First-principles data

| compound | space group | method | result |
|---|---|---|---|
| Ag3TaSSe3 | R3m | DFT (PBEsol) | cell volume (hexagonal axes, 24 atoms) 669.2 Å³ |
| MgTe5 | C2 | r2SCAN+rVV10 | cell volume 389.6 Å³; number of atoms in the cell 12; volume per atom 32.47 Å³ |
| MoSi2-type Cr2Al | - | BEEF-vdW | volume of the conventional unit cell (6 atoms) 75.55 Å³ |
| Zr2MoSi2 | P4/mbm | r2SCAN meta-GGA | unit cell volume 171.2 Å³; number of formula units Z 2 |